{"compound": "1T-tantalum diselenide", "method": "r²SCAN+rVV10", "one-dimensional r.m.s. amplitude of vibration of tantalum atoms at 298 K [angstrom]": 0.081, "one-dimensional r.m.s. amplitude of vibration of selenium atoms at 298 K [angstrom]": 0.078}
{"compound": "strontium iodide", "space_group": "Pnma", "method": "r²SCAN+rVV10", "one-dimensional r.m.s. amplitude of vibration of strontium atoms at 298 K [angstrom]": 0.141, "one-dimensional r.m.s. amplitude of vibration of iodine atoms at 298 K [angstrom]": 0.143}
{"compound": "Ba2PN3", "space_group": "P-1", "method": "DFT-r2SCAN", "one-dimensional r.m.s. amplitude of vibration of barium atoms at 298 K [angstrom]": 0.098, "one-dimensional r.m.s. amplitude of vibration of phosphorus atoms at 298 K [angstrom]": 0.076, "one-dimensional r.m.s. amplitude of vibration of nitrogen atoms at 298 K [angstrom]": 0.103}
{"compound": "yttrium scandium aluminum sulfide YSc2AlS6", "space_group": "R3", "method": "DFT-r2SCAN", "one-dimensional r.m.s. amplitude of vibration of yttrium atoms at 298 K [angstrom]": 0.089, "one-dimensional r.m.s. amplitude of vibration of scandium atoms at 298 K [angstrom]": 0.088, "one-dimensional r.m.s. amplitude of vibration of aluminum atoms at 298 K [angstrom]": 0.094, "one-dimensional r.m.s. amplitude of vibration of sulfur atoms at 298 K [angstrom]": 0.091}
{"compound": "SrSi(BO3)2", "space_group": "R-3", "method": "DFT-r2SCAN", "one-dimensional r.m.s. amplitude of vibration of strontium atoms at 298 K [angstrom]": 0.082, "one-dimensional r.m.s. amplitude of vibration of silicon atoms at 298 K [angstrom]": 0.061, "one-dimensional r.m.s. amplitude of vibration of boron atoms at 298 K [angstrom]": 0.067, "one-dimensional r.m.s. amplitude of vibration of oxygen atoms at 298 K [angstrom]": 0.076}
{"compound": "Sc3InN2", "space_group": "P63/mmc", "method": "DFT-r2SCAN", "one-dimensional r.m.s. amplitude of vibration of scandium atoms at 298 K [angstrom]": 0.060, "one-dimensional r.m.s. amplitude of vibration of indium atoms at 298 K [angstrom]": 0.087, "one-dimensional r.m.s. amplitude of vibration of nitrogen atoms at 298 K [angstrom]": 0.066}
{"compound": "BaAs", "space_group": "P-62m", "method": "r²SCAN+rVV10", "one-dimensional r.m.s. amplitude of vibration of barium atoms at 298 K [angstrom]": 0.109, "one-dimensional r.m.s. amplitude of vibration of arsenic atoms at 298 K [angstrom]": 0.115}
{"compound": "barium thulium oxide Ba3Tm4O9", "space_group": "R32", "method": "DFT-r2SCAN", "one-dimensional r.m.s. amplitude of vibration of barium atoms at 298 K [angstrom]": 0.142, "one-dimensional r.m.s. amplitude of vibration of thulium atoms at 298 K [angstrom]": 0.067, "one-dimensional r.m.s. amplitude of vibration of oxygen atoms at 298 K [angstrom]": 0.116}
{"compound": "Cd4OS3", "space_group": "Pmn21", "method": "DFT-r2SCAN", "one-dimensional r.m.s. amplitude of vibration of cadmium atoms at 298 K [angstrom]": 0.131, "one-dimensional r.m.s. amplitude of vibration of oxygen atoms at 298 K [angstrom]": 0.112, "one-dimensional r.m.s. amplitude of vibration of sulfur atoms at 298 K [angstrom]": 0.120}
{"compound": "GaSnO(BO3)", "space_group": "Pnma", "method": "DFT-r2SCAN", "one-dimensional r.m.s. amplitude of vibration of gallium atoms at 298 K [angstrom]": 0.070, "one-dimensional r.m.s. amplitude of vibration of tin atoms at 298 K [angstrom]": 0.080, "one-dimensional r.m.s. amplitude of vibration of boron atoms at 298 K [angstrom]": 0.074, "one-dimensional r.m.s. amplitude of vibration of oxygen atoms at 298 K [angstrom]": 0.081}
{"compound": "ZnSiAsP", "space_group": "I212121", "method": "DFT-r2SCAN", "one-dimensional r.m.s. amplitude of vibration of zinc atoms at 298 K [angstrom]": 0.097, "one-dimensional r.m.s. amplitude of vibration of silicon atoms at 298 K [angstrom]": 0.079, "one-dimensional r.m.s. amplitude of vibration of arsenic atoms at 298 K [angstrom]": 0.080, "one-dimensional r.m.s. amplitude of vibration of phosphorus atoms at 298 K [angstrom]": 0.080}
{"compound": "strontium indium molybdenum oxide Sr2InMoO6", "space_group": "P21/c", "method": "r²SCAN+U", "one-dimensional r.m.s. amplitude of vibration of strontium atoms at 298 K [angstrom]": 0.087, "one-dimensional r.m.s. amplitude of vibration of indium atoms at 298 K [angstrom]": 0.061, "one-dimensional r.m.s. amplitude of vibration of molybdenum atoms at 298 K [angstrom]": 0.057, "one-dimensional r.m.s. amplitude of vibration of oxygen atoms at 298 K [angstrom]": 0.091}
{"compound": "C14 Laves phase TaFe2", "method": "DFT-r2SCAN", "one-dimensional r.m.s. amplitude of vibration of tantalum atoms at 298 K [angstrom]": 0.065, "one-dimensional r.m.s. amplitude of vibration of iron atoms at 298 K [angstrom]": 0.060}